Calculated properties

Within r²SCAN, orthorhombic Nd3O4Cl (Pmma) is found to have a volume of the conventional unit cell of 261.6 Å³ and a number of formula units Z of 2.

trigonal CaSn2 (P-3m1) was studied in LDA, where its unit cell volume (3 atoms) equals 85.18 Å³.

Within PET-OMat-S (machine-learned potential), cubic Pt7Cu (Fm-3m) is found to have a cell volume V of 485.6 Å³ and a number of formula units Z of 4.

monoclinic Y2ScBN4 (Cm) was studied in r2SCAN+rVV10 (remark: doubtful: it relaxed to a cell whose proportions differ from the given one's by over 8%), where its unit cell volume equals 258.5 Å³ and its number of atoms in the cell equals 16.